crystal  space group  functional  result
CoPd  R-3m  MEAM (force field)  unit cell volume (hexagonal axes, 6 atoms) 78.96 Å³
monoclinic Ni2Te3O8  C2/c, monoclinic  r²SCAN+U  cell volume V 740.0 Å³; number of atoms in the cell 52; volume per atom 14.23 Å³
monoclinic SnGeTe2  Cm, monoclinic  MACE-MPA-0 (machine-learned potential)  unit cell volume 246.9 Å³; number of formula units Z 2
cubic Sr3Tl  Pm-3m, cubic  r²SCAN  unit cell volume (4 atoms) 161.0 Å³
trigonal Al3B3N4As2  P3m1, trigonal  r²SCAN+rVV10  unit cell volume (Z = 1) 135.3 Å³
orthorhombic Ag3ZrSe4  Fmm2, orthorhombic  PBEsol  cell volume V (32 atoms) 841.7 Å³
Fe2AuCl6  C2  r²SCAN+U+rVV10  unit cell volume 931.0 Å³; number of atoms in the cell 36; volume per atom 25.86 Å³
monoclinic Sc3Au2Al4  C2/m, monoclinic  r²SCAN  cell volume (18 atoms) 331.9 Å³
YAg3Sc2Te6  C2/m  r²SCAN+rVV10  cell volume V 652.6 Å³; number of atoms in the cell 24
tetragonal LaRuPN  P4/nmm, tetragonal  r²SCAN  volume of the conventional unit cell (8 atoms) 127.4 Å³
cubic BaSrAuP  F-43m, cubic  MACE-MPA-0 (machine-learned potential)  volume of the unit cell 468.8 Å³; number of atoms in the cell 16
trigonal RbLiNb2O4  P-3m1, trigonal  r²SCAN  unit cell volume 92.08 Å³; number of atoms in the cell 8
Pd6Zn2Si  P-62m  r²SCAN  unit cell volume (Z = 1) 128.6 Å³
rhombohedral SnGeSi6  R3m, rhombohedral  GFN1-xTB (tight binding)  volume of the conventional unit cell (hexagonal axes) 557.4 Å³; number of formula units Z 3
BaS2  C2/c  AM05  unit cell volume (Z = 4) 346.1 Å³
Fe5CoSi2  P-4m2  PBEsol  cell volume V 84.37 Å³; number of atoms in the cell 8